PF4 [P1]; PET-MAD-S 1.6+D3(BJ) (machine-learned potential); volume of the conventional unit cell (Z = 2): 148.9 Å³; volume per atom: 14.89 Å³
BaGaOP [P3m1]; GGA-PBEsol; volume of the conventional unit cell: 85.09 Å³; number of formula units Z: 1; volume per atom: 21.27 Å³
GaNaSi2 [I-42d]; GGA-PBE; volume of the conventional unit cell: 641.6 Å³; number of formula units Z: 8
C18H4Br4N4S4 [P-1]; r²SCAN+D3(BJ); volume of the conventional unit cell: 489.3 Å³; number of formula units Z: 1
Ca2GaISi [R3m]; r²SCAN+rVV10; volume of the conventional unit cell (hexagonal axes, Z = 3): 389.1 Å³
iridium trioxide [R-3c]; r²SCAN; volume of the conventional unit cell (hexagonal axes, 24 atoms): 255.4 Å³
YAlO3 [I4/mcm]; GGA-PBE; volume of the conventional unit cell: 205.9 Å³; number of formula units Z: 4; volume per atom: 10.30 Å³
Co8Ga4NbTa3 [Pm-3m]; MACE-MPA-0 (machine-learned potential); volume of the conventional unit cell: 208.3 Å³; number of formula units Z: 1; volume per atom: 13.02 Å³
ZrVCo [Imma]; r²SCAN; volume of the conventional unit cell: 178.8 Å³; number of atoms in the cell: 12
NScTa [P4/nmm]; r²SCAN; volume of the conventional unit cell (6 atoms): 85.20 Å³
CdMgS3Zn [P1]; MACE-MPA-0 (machine-learned potential); volume of the conventional unit cell (Z = 2): 276.4 Å³
cuprous sulfide [Pn-3m]; DFT-LDA; volume of the conventional unit cell: 112.1 Å³; number of atoms in the cell: 6
Mo2W [P4/mmm]; PET-OMat-S (machine-learned potential); volume of the conventional unit cell (Z = 2): 95.49 Å³; volume per atom: 15.91 Å³
Fe4B6O13 [Cc]; r²SCAN+U; volume of the conventional unit cell: 1018 Å³; number of atoms in the cell: 92
CaLa2O6Zr [R3]; MACE-MPA-0+D3(BJ) (machine-learned potential); volume of the conventional unit cell (hexagonal axes, 30 atoms): 454.4 Å³
silver niobium oxide [C2/m]; r²SCAN; volume of the conventional unit cell (Z = 4): 321.2 Å³; volume per atom: 16.06 Å³
FeO12V5 [P1]; r²SCAN+U; volume of the conventional unit cell: 243.0 Å³; number of formula units Z: 1; volume per atom: 13.50 Å³
Cu2ErLaSi2 [P-3m1]; r²SCAN; volume of the conventional unit cell (6 atoms): 118.0 Å³
Cu5NiPt2 [I4/mmm]; PET-OMAD-S (machine-learned potential); volume of the conventional unit cell: 195.0 Å³; number of formula units Z: 2
As3Ga4N [Amm2]; r²SCAN; volume of the conventional unit cell (16 atoms): 313.8 Å³
AlMnSi [Pnma]; GGA-PBEsol; volume of the conventional unit cell (12 atoms): 142.3 Å³
halite (table salt); GGA-PBEsol; volume of the conventional unit cell (Z = 4): 176.6 Å³
D022 niobium trialuminide; GGA-PBEsol; volume of the conventional unit cell: 125.3 Å³; number of formula units Z: 2
CoCuSn8 [C222]; HISS; volume of the conventional unit cell (20 atoms): 448.6 Å³